DFT results

At the r²SCAN+U level, Sr2NiUO6 [P21/c] shows a volume of the unit cell of 272.4 Å³, a number of atoms in the cell of 20 and a volume per atom of 13.62 Å³.